Computed values

* Nb₂W₂MoS₁₀ (Cm, #8): r2SCAN+D3(BJ) cell volume V (Z = 2) 550.4 Å³
* HfZrS₄ (C2/m, #12): PET-OMat-S+D3(BJ) (machine-learned potential) unit-cell volume (12 atoms) 259.9 Å³
* La₂Zr₂O₇ pyrochlore: PET-OMAD-S (machine-learned potential) unit cell volume (88 atoms) 1275 Å³, volume per atom 14.49 Å³
* α-CdP₂: PBEsol (remark: doubtful: two programs disagree under PBEsol) cell volume (12 atoms) 273.8 Å³
* TaCo3Si5 (I-4m2): HSE06 volume of the unit cell 238.3 Å³, number of atoms in the cell 18
* Ti₂VCoZnSi (P2₁/m, #11): r2SCAN unit cell volume 165.1 Å³, number of atoms in the cell 12, volume per atom 13.76 Å³
* Ga₇NAs₆ (I-4m2, #119): PBEsol unit cell volume 579.2 Å³, number of formula units Z 2, volume per atom 20.69 Å³
* Sc₃O₄Br (P4/mmm, #123): PBEsol volume of the conventional unit cell 112.7 Å³, number of formula units Z 1
* InGa₃Sb₂As₂ (Amm2, #38): PBE cell volume 453.4 Å³, number of atoms in the cell 16
* CuCdAlO₃ (Cm, #8): r2SCAN conventional cell volume 148.7 Å³, number of formula units Z 2, volume per atom 12.40 Å³
* Nb₂AsP (Pc, #7): PBE unit cell volume (8 atoms) 135.0 Å³
* MgAlInS₄ (P222, #16): PET-OMat-S (machine-learned potential) unit cell volume (7 atoms) 168.2 Å³
* MgPb (Pmma, #51): r2SCAN unit cell volume 102.2 Å³, number of formula units Z 2
* Ra₂SrSe₃ (Immm, #71): PET-MAD-S 1.6+D3(BJ) (machine-learned potential) unit cell volume (Z = 2) 435.0 Å³
* Al₂B₃As₃Sb₂ (Imm2, #44): PBEsol cell volume V 377.2 Å³, number of formula units Z 2, volume per atom 18.86 Å³
* Cu₂NbAs₂ (P-3m1, #164): HSE12s unit cell volume (Z = 1) 81.61 Å³, volume per atom 16.32 Å³
* SnO2 (P3221): PET-OMat-S+D3(BJ) (machine-learned potential) unit cell volume (9 atoms) 146.5 Å³, volume per atom 16.28 Å³
* GaAlNP (Pmm2, #25): PBEsol unit cell volume (4 atoms) 60.28 Å³, volume per atom 15.07 Å³
* L21-Ni₂TiAl: LAK volume of the unit cell 208.2 Å³, number of formula units Z 4, volume per atom 13.01 Å³
* LaCuOTe (P4/nmm, #129): PBEsol unit cell volume 156.9 Å³, number of atoms in the cell 8
* ZrHfO₄ (P-4m2, #115): PW91 volume of the unit cell 68.18 Å³, number of atoms in the cell 6
* tetragonal ErPO₄: AM05 unit cell volume (Z = 4) 279.6 Å³
* PdCuIn₄ (I422, #97): PBEsol unit cell volume (12 atoms) 233.6 Å³
* RbBa2Nb3O10 (Cmcm): r2SCAN cell volume 925.4 Å³, number of atoms in the cell 64
* Cu2AuGaSe4 (I-42m): PBEsol unit cell volume (16 atoms) 351.8 Å³
* BaSr₁₆Bi₇Sc₇WO₄₈ (P-1, #2): HSE06 unit cell volume 1117 Å³, number of formula units Z 1
* Zr5AgHg2 (P-4m2): r2SCAN unit cell volume (8 atoms) 170.1 Å³
* SrZn₂Ge₂ (I4/mmm, #139): r2SCAN+rVV10 volume of the conventional unit cell 199.7 Å³, number of formula units Z 2
* NpAu₂Si₂ (I4/mmm, #139): r2SCAN volume of the conventional unit cell 188.1 Å³, number of formula units Z 2
* TaRu₃O₈ (Cmmm, #65): MACE-MPA-0 (machine-learned potential) volume of the unit cell 269.3 Å³, number of atoms in the cell 24
* BiMo₆Te₆I (R-3, #148): rev-vdW-DF2 unit cell volume (hexagonal axes, Z = 6) 2154 Å³
* NiRh₃ (P6₃/mmc, #194): r2SCAN volume of the unit cell 105.4 Å³, number of atoms in the cell 8, volume per atom 13.17 Å³